DFT results

With optB88-vdW, we obtain for TaTiVCu [Ama2] a unit cell volume of 240.6 Å³ and a number of atoms in the cell of 16.
With MACE-MPA-0 (machine-learned potential), we obtain for Pb6S5Se [C2/m] a unit-cell volume (Z = 2) of 666.2 Å³ and a volume per atom of 27.76 Å³.
Calculations on Hg2Be3S4Se [I-4m2] with PET-MAD-S 1.6 (machine-learned potential) yield a conventional cell volume of 380.7 Å³, a number of formula units Z of 2 and a volume per atom of 19.04 Å³.
With PBEsol, we obtain for Mn2SeTe [Cm] a volume of the conventional unit cell of 204.4 Å³, a number of atoms in the cell of 8 and a volume per atom of 25.55 Å³.
With r2SCAN, we obtain for FePtNi [C2] a unit cell volume (12 atoms) of 153.8 Å³.
With r2SCAN, we obtain for AgIn5S8 [F-43m] a unit cell volume (56 atoms) of 1289 Å³.
Calculations on Pu2Au2In [P4/mbm] with r2SCAN (remark: not the ground state) yield a volume of the unit cell of 249.4 Å³ and a number of formula units Z of 2.
Calculations on Pd2Pt6In [Imm2] with r2SCAN yield a unit cell volume of 280.0 Å³ and a number of formula units Z of 2.
Calculations on CdSn3Cu2O6 [P4mm] with PBE+D3(BJ) yield a unit cell volume (12 atoms) of 177.0 Å³ and a volume per atom of 14.75 Å³.
With r2SCAN+SOC, we obtain for Rh3AuAl4 [P4/mmm] a cell volume V (8 atoms) of 111.2 Å³.
With AM05, we obtain for NiAs-type RhBi [P63/mmc] a unit-cell volume of 82.09 Å³ and a number of atoms in the cell of 4.
With PBEsol, we obtain for ferroelectric LiTaO3 [R3c] a unit cell volume (hexagonal axes, 30 atoms) of 315.8 Å³.
Calculations on Ca3Lu2Ta2Mo3O20 [C2/c] with HSE06 yield a unit cell volume of 1511 Å³ and a number of atoms in the cell of 120.
With PBEsol, we obtain for rock-salt CaSe a volume of the unit cell of 203.1 Å³ and a number of formula units Z of 4.
With PBEsol, we obtain for HfTiN2 [C2/m] a cell volume V of 167.2 Å³, a number of atoms in the cell of 16 and a volume per atom of 10.45 Å³.
With r2SCAN, we obtain for Mg2GeSiN4 [Pmn21] a cell volume of 177.8 Å³ and a number of formula units Z of 2.
Calculations on Rb2SrSe2O8 [R-3m] with r2SCAN0+SOC yield a volume of the conventional unit cell (hexagonal axes) of 622.4 Å³ and a number of atoms in the cell of 39.
With PBE, we obtain for Ca7Ni11In2 [P-3m1] a unit cell volume of 354.4 Å³ and a number of formula units Z of 1.
With PBEsol, we obtain for BaPtPdIn2 [P4/nmm] a cell volume (Z = 2) of 238.8 Å³ and a volume per atom of 23.88 Å³.
With PET-OMAD-S (machine-learned potential), we obtain for In2Ga5PBi6 [R3m] a unit cell volume (hexagonal axes) of 1326 Å³, a number of atoms in the cell of 42 and a volume per atom of 31.58 Å³.
Calculations on MoO3-II [P21/m] with rev-vdW-DF2 yield a cell volume (Z = 2) of 102.1 Å³.
Calculations on ZnO [P42/mnm] with HSE06 yield a cell volume (8 atoms) of 99.92 Å³ and a volume per atom of 12.49 Å³.
With PBEsol, we obtain for Co3IrSi4 [R3] a unit-cell volume (hexagonal axes, Z = 3) of 273.0 Å³ and a volume per atom of 11.38 Å³.
With HSE06, we obtain for NaV4O8 [Cm] a unit cell volume of 287.3 Å³, a number of atoms in the cell of 26 and a volume per atom of 11.05 Å³.